First-principles data

Al₂BN₂P (P3m1) was studied in MACE-MPA-0 (machine-learned potential), where its volume of the conventional unit cell (12 atoms) equals 136.4 Å³.

Within r2SCAN meta-GGA, Y₇Pd₂Pt₂ (Imm2) is found to have a unit cell volume (Z = 2) of 563.6 Å³.

eta-carbide-type Ti₄Ni₂O was studied in r2SCAN meta-GGA, where its conventional cell volume equals 1437 Å³ and its number of formula units Z equals 16.

KBa₃RhO₆ (R3̄c) was studied in r2SCAN meta-GGA, where its conventional cell volume (hexagonal axes) equals 1109 Å³, its number of formula units Z equals 6 and its volume per atom equals 16.81 Å³.

Within r2SCAN meta-GGA, Sr₂CaAg₃ (P4/mmm) is found to have a unit cell volume (Z = 1) of 168.6 Å³.

TaNb₇P₈ (Fmm2) was studied in revTPSS, where its unit cell volume equals 1005 Å³ and its number of formula units Z equals 4.

Within r2SCAN meta-GGA, CuAlS2 (R3m) is found to have a conventional cell volume (hexagonal axes, 12 atoms) of 198.5 Å³.

Within r²SCAN+rVV10, MgCdO₂ (Pmmn) is found to have a cell volume of 89.24 Å³ and a number of atoms in the cell of 8.

Within LAK, Li2Na2SeTe (P4mm) is found to have a conventional cell volume of 148.3 Å³, a number of formula units Z of 1 and a volume per atom of 24.72 Å³.

Within PET-OMat-S (machine-learned potential), NbV4MoC6 (P-6m2) is found to have a unit cell volume (Z = 1) of 118.0 Å³ and a volume per atom of 9.837 Å³.

Within PBEsol+D4, Na₂CdSiSe₄ (I4̄2m) is found to have a unit cell volume (16 atoms) of 358.5 Å³.

Ga2S2Se (Cc) was studied in PET-OMat-S (machine-learned potential), where its volume of the unit cell (Z = 4) equals 487.7 Å³.